Computed values

* SnP2N4 (space group Cmm2): r2SCAN (remark: without LO-TO splitting) highest zone-center phonon 1272 cm-1